Computed values

At the r2SCAN level, rhombohedral Fe8 Nb3 Sc1 (space group R3m) shows a worst-axis ρ_0λ of 18.7 ×10⁻¹⁶ Ω m² and a transport spin polarization P_t of -21 %.